DFT results

r²SCAN predicts that RbCuC2 (space group P42/mmc) has a B/G of 2.21, a longitudinal speed of sound of 4.16 km s⁻¹, a transverse sound velocity of 2.21 km s⁻¹, an average sound velocity of 2.47 km s⁻¹, a θD of 252 K and a minimum lattice thermal conductivity of 0.56 W/(m K). mTASK gives Ba2NiP2 (barium nickel phosphide) (space group I4/mmm) a net magnetic moment μ of 0.40 Bohr magnetons per atom. r²SCAN predicts that SrCuO2 (space group Cmcm) (at 600 K) has a v_median of heat carriers along the axis of largest κ of 2.7 km s⁻¹ and a median τph (heat carriers, highest-κ direction) of 3.4 ps. In experiments on CdS (P63mc), the band gap is 2.42 eV (bulk) and the density is 4.8 g/cm³ (greenockite, specific gravity of mineral). HSE06 gives wurtzite CdS (space group P63mc) a computed direct gap Eg^dir of 2.18 eV, a density of 4.70 g cm⁻³ and a formation energy with respect to competing phases of -432 meV/atom.